Simulation summary

cubic Ag$_3$AsSe$_4$ (P-43m) / LDA / unit cell volume 202.2 Å³ / number of atoms in the cell 8
orthorhombic LaCrS$_3$ (Pnma) / r2SCAN / volume of the conventional unit cell 398.4 Å³ / number of atoms in the cell 20